DFT (r2SCAN) predicts that SbTeSe [P-1] (remark: doubtful) has a unit cell volume of 191.0 Å³ and a number of formula units Z of 2.

DFT (r2SCAN) predicts that yttrium niobate (YNbO4) [I41/amd] has a unit cell volume of 349.9 Å³ and a number of formula units Z of 4.

DFT (r2SCAN) predicts that In5AlSb6 [C222] has a unit cell volume of 820.0 Å³ and a number of atoms in the cell of 24.

DFT (r2SCAN) gives MgCrPt4 [P4/mmm] a unit cell volume of 180.6 Å³ and a number of formula units Z of 2.

r2SCAN+D4 gives boron trichloride (BCl3) [P63/m] a unit cell volume (8 atoms) of 206.6 Å³.

WC predicts that CsKMgPb [Amm2] has a unit cell volume of 690.6 Å³, a number of formula units Z of 4 and a volume per atom of 43.16 Å³.

PBE+D3(BJ) predicts that Mo2S3Se [Cm] has a unit cell volume (24 atoms) of 428.8 Å³ and a volume per atom of 17.87 Å³.

PET-OMat-S+D3(BJ) (machine-learned potential) predicts that BaAg2HfSe3S [P1] has a unit cell volume of 213.8 Å³ and a number of atoms in the cell of 8.